Calculated properties

a learned potential, harmonic, on a structure that the potential relaxed and DFT didn't run on ordered ZrSe1.5S1.5 [Pm] finished: ratio of the lowest phonon gap's upper edge to its lower (1 if there is no gap) by a learned potential = 1.16, zero-point energy by a learned potential = 37.6 meV per atom, vibrational entropy at 298 K by a learned potential = 121.6 J/(mol K)
a learned potential, harmonic, on a structure that the potential relaxed and DFT didn't run on Zr2GeN [P63/mmc], element: Ge finished: ratio of the lowest phonon gap's upper edge to its lower (1 if there is no gap) by a learned potential = 1.62, zero-point energy by a learned potential = 47.6 meV per atom, vibrational entropy at 298 K by a learned potential = 103.2 J/(mol K), mean frequency of Ge's vibrations by a learned potential = 150 cm⁻¹, root-mean-square displacement of Ge along one axis at 298 K by a learned potential = 0.088 Å
a learned potential, harmonic, on a structure that the potential relaxed and DFT didn't run on Ti3Ru2Ir3CuGe [R3m], element: Ge finished: ratio of the lowest phonon gap's upper edge to its lower (1 if there is no gap) by a learned potential = 1.09, zero-point energy by a learned potential = 36.6 meV per atom, vibrational entropy at 298 K by a learned potential = 293 J/(mol K), mean frequency of Ge's vibrations by a learned potential = 190 cm⁻¹, root-mean-square displacement of Ge along one axis at 298 K by a learned potential = 0.062 Å
PET-MAD, harmonic, on a structure that the potential relaxed and DFT didn't run on Ga2O2(SeO3) [P-1] finished: ratio of the lowest phonon gap's upper edge to its lower (1 if there is no gap) by a learned potential = 1.02, zero-point energy by a learned potential = 69.7 meV per atom, vibrational entropy at 298 K by a learned potential = 156.8 J/(mol K)
PET-MAD, harmonic, on a structure that the potential relaxed and DFT didn't run on TiRu2P3 [P21/c] finished: ratio of the lowest phonon gap's upper edge to its lower (1 if there is no gap) by a learned potential = 1.05, zero-point energy by a learned potential = 45.4 meV per atom, vibrational entropy at 298 K by a learned potential = 147.6 J/(mol K)
a learned potential, harmonic, on a structure that the potential relaxed and DFT didn't run on AlSb (aluminum antimonide) [Pm-3n] finished: ratio of the lowest phonon gap's upper edge to its lower (1 if there is no gap) by a learned potential = 1.5, zero-point energy by a learned potential = 36.0 meV per atom, vibrational entropy at 298 K by a learned potential = 67.4 J/(mol K) [experiment: AlSb (zincblende, F-43m): standard entropy = 63 J/(mol K) (298 K)]
a learned potential, harmonic, on a structure that the potential relaxed and DFT didn't run on Nb5B3 [Amm2] finished: ratio of the lowest phonon gap's upper edge to its lower (1 if there is no gap) by a learned potential = 1.52, zero-point energy by a learned potential = 62.1 meV per atom, vibrational entropy at 298 K by a learned potential = 151.2 J/(mol K)
PET-MAD, harmonic, on a structure that the potential relaxed and DFT didn't run on Cu5ScO4 [Pmma] finished: ratio of the lowest phonon gap's upper edge to its lower (1 if there is no gap) by a learned potential = 1, zero-point energy by a learned potential = 54.8 meV per atom, vibrational entropy at 298 K by a learned potential = 287 J/(mol K)
PET-MAD, harmonic, on a structure that the potential relaxed and DFT didn't run on Nb5CuB3 [Cmcm] finished: ratio of the lowest phonon gap's upper edge to its lower (1 if there is no gap) by a learned potential = 1.55, zero-point energy by a learned potential = 56.7 meV per atom, vibrational entropy at 298 K by a learned potential = 194.4 J/(mol K)
a learned potential, harmonic, on a structure that the potential relaxed and DFT didn't run on AgCdBeInTe4 [I-4] finished: ratio of the lowest phonon gap's upper edge to its lower (1 if there is no gap) by a learned potential = 1.09, zero-point energy by a learned potential = 27.5 meV per atom, vibrational entropy at 298 K by a learned potential = 330.4 J/(mol K)
PET-MAD, harmonic, on a structure that the potential relaxed and DFT didn't run on Ba3GaTiN4 [C2/c] finished: ratio of the lowest phonon gap's upper edge to its lower (1 if there is no gap) by a learned potential = 1.06, zero-point energy by a learned potential = 49.9 meV per atom, vibrational entropy at 298 K by a learned potential = 256.5 J/(mol K)
PET-MAD, harmonic, on a structure that the potential relaxed and DFT didn't run on BaZn4O5 [Pmn21] finished: ratio of the lowest phonon gap's upper edge to its lower (1 if there is no gap) by a learned potential = 1.08, zero-point energy by a learned potential = 53.8 meV per atom, vibrational entropy at 298 K by a learned potential = 241 J/(mol K)